TiCuSi [P4/nmm] by r2SCAN → cell volume V (6 atoms) 82.38 Å³
tetragonal BiMgNa [P4/nmm] by PET-MAD-S 1.6 (machine-learned potential) → cell volume V 173.4 Å³, number of atoms in the cell 6, volume per atom 28.90 Å³